- LiBaGe2 (space group Pnma), electrons: HSE06 + spin-orbit coupling S (600 K, doping 1e+18 cm⁻³) 1 μV K⁻¹, S (600 K, doping 1e+19 cm⁻³) 1 μV K⁻¹, S (600 K, doping 1e+20 cm⁻³) 2 μV K⁻¹, S (600 K, doping 1e+21 cm⁻³) 6 μV K⁻¹
- Y4C7 (space group P21/c), holes: HSE06 + spin-orbit coupling S (600 K, doping 1e+18 cm⁻³) 598 μV K⁻¹, S (600 K, doping 1e+19 cm⁻³) 402 μV K⁻¹, S (600 K, doping 1e+20 cm⁻³) 221 μV K⁻¹, S (600 K, doping 1e+21 cm⁻³) 87 μV K⁻¹
- ReNCl4 (space group I4), negative charge carriers (e⁻): r2SCAN + spin-orbit coupling (remark: The undoped crystal's own electrons and holes change the coefficient by 10 μV/K or more up to 10¹⁹ per cm³ at 900 K, and the second set's often at heavier doping and lower temperature too. Those values hang on the gap, and on giving electrons and holes the same relaxation time. r2SCAN usually makes a gap too narrow. HSE06 gives these bands a gap of 1.87 eV) S (600 K, doping 1e+18 cm⁻³) -687 μV K⁻¹, S (600 K, doping 1e+19 cm⁻³) -489 μV K⁻¹, S (600 K, doping 1e+20 cm⁻³) -294 μV K⁻¹, S (600 K, doping 1e+21 cm⁻³) -117 μV K⁻¹
- Sr(N3)2 (space group Fddd), electrons: HSE06 + spin-orbit coupling S (600 K, doping 1e+18 cm⁻³) -574 μV K⁻¹, S (600 K, doping 1e+19 cm⁻³) -377 μV K⁻¹, S (600 K, doping 1e+20 cm⁻³) -190 μV K⁻¹, S (600 K, doping 1e+21 cm⁻³) -65 μV K⁻¹
- In2Sn2O7 (space group Fd-3m), negative charge carriers (e⁻): HSE06 + spin-orbit coupling S (600 K, doping 1e+18 cm⁻³) -381 μV K⁻¹, S (600 K, doping 1e+19 cm⁻³) -193 μV K⁻¹, S (600 K, doping 1e+20 cm⁻³) -60 μV K⁻¹
- type-II clathrate Ge (space group Fd-3m), electrons: DFT-HSE06 S (600 K, doping 1e+18 cm⁻³) -493 μV K⁻¹, S (600 K, doping 1e+19 cm⁻³) -298 μV K⁻¹, S (600 K, doping 1e+20 cm⁻³) -124 μV K⁻¹
- ZrAs2 (space group Pnma), holes: r2SCAN + spin-orbit coupling (remark: The undoped crystal's own electrons and holes change the coefficient by 10 μV/K or more up to 10²⁰ per cm³ at 300 K, up to 10²¹ at 600 K and up to 10²¹ at 900 K, and the second set's often at heavier doping and lower temperature too. Those values, of which some even have their sign reversed, hang on the overlap, and on giving electrons and holes the same relaxation time. r2SCAN can close a real gap. HSE06 gives these bands no gap) S (600 K, doping 1e+18 cm⁻³) -15 μV K⁻¹, S (600 K, doping 1e+19 cm⁻³) -15 μV K⁻¹, S (600 K, doping 1e+20 cm⁻³) -11 μV K⁻¹, S (600 K, doping 1e+21 cm⁻³) 29 μV K⁻¹
- Zr3Ni2Pd2Sb4 (space group Pm), negative charge carriers (e⁻): HSE06 + spin-orbit coupling S (600 K, doping 1e+18 cm⁻³) -21 μV K⁻¹, S (600 K, doping 1e+19 cm⁻³) -21 μV K⁻¹, S (600 K, doping 1e+20 cm⁻³) -23 μV K⁻¹, S (600 K, doping 1e+21 cm⁻³) -32 μV K⁻¹
- NiAs-type BaO (space group P63/mmc), electrons: r2SCAN + spin-orbit coupling S (600 K, doping 1e+18 cm⁻³) -617 μV K⁻¹, S (600 K, doping 1e+19 cm⁻³) -419 μV K⁻¹, S (600 K, doping 1e+20 cm⁻³) -228 μV K⁻¹, S (600 K, doping 1e+21 cm⁻³) -82 μV K⁻¹
- KNaSO4 (space group P3m1), electrons: HSE06 + spin-orbit coupling S (600 K, doping 1e+18 cm⁻³) -507 μV K⁻¹, S (600 K, doping 1e+19 cm⁻³) -311 μV K⁻¹, S (600 K, doping 1e+20 cm⁻³) -134 μV K⁻¹
- Y2ZnPtO6 (space group P21/c), holes: HSE06 + spin-orbit coupling S (600 K, doping 1e+18 cm⁻³) 712 μV K⁻¹, S (600 K, doping 1e+19 cm⁻³) 513 μV K⁻¹, S (600 K, doping 1e+20 cm⁻³) 318 μV K⁻¹, S (600 K, doping 1e+21 cm⁻³) 135 μV K⁻¹
- SrLa2Ta2N6 (space group I4/mmm), negative charge carriers (e⁻): HSE06 + spin-orbit coupling S (600 K, doping 1e+18 cm⁻³) -631 μV K⁻¹, S (600 K, doping 1e+19 cm⁻³) -434 μV K⁻¹, S (600 K, doping 1e+20 cm⁻³) -238 μV K⁻¹, S (600 K, doping 1e+21 cm⁻³) -64 μV K⁻¹
- Ge4SeS3 (space group P-1), negative charge carriers (e⁻): HSE06 + spin-orbit coupling S (600 K, doping 1e+18 cm⁻³) -660 μV K⁻¹, S (600 K, doping 1e+19 cm⁻³) -462 μV K⁻¹, S (600 K, doping 1e+20 cm⁻³) -266 μV K⁻¹, S (600 K, doping 1e+21 cm⁻³) -90 μV K⁻¹
- GaVO4 (space group C2/m), negative charge carriers (e⁻): HSE06 + spin-orbit coupling S (600 K, doping 1e+18 cm⁻³) -835 μV K⁻¹, S (600 K, doping 1e+19 cm⁻³) -637 μV K⁻¹, S (600 K, doping 1e+20 cm⁻³) -438 μV K⁻¹, S (600 K, doping 1e+21 cm⁻³) -238 μV K⁻¹
- RuIn3 (space group P42/mnm), negative charge carriers (e⁻): r2SCAN + spin-orbit coupling (remark: The undoped crystal's own electrons and holes change the coefficient by 10 μV/K or more up to 10¹⁹ per cm³ at 600 K and up to 10²⁰ at 900 K, and the second set's often at heavier doping and lower temperature too. Those values, of which some even have their sign reversed, hang on the gap, and on giving electrons and holes the same relaxation time. HSE06 gives these bands a gap of 0.56 eV) S (600 K, doping 1e+18 cm⁻³) 200 μV K⁻¹, S (600 K, doping 1e+19 cm⁻³) -142 μV K⁻¹, S (600 K, doping 1e+20 cm⁻³) -338 μV K⁻¹, S (600 K, doping 1e+21 cm⁻³) -171 μV K⁻¹
- xenotime TmPO4, holes: r2SCAN + spin-orbit coupling S (600 K, doping 1e+18 cm⁻³) 797 μV K⁻¹, S (600 K, doping 1e+19 cm⁻³) 599 μV K⁻¹, S (600 K, doping 1e+20 cm⁻³) 403 μV K⁻¹, S (600 K, doping 1e+21 cm⁻³) 225 μV K⁻¹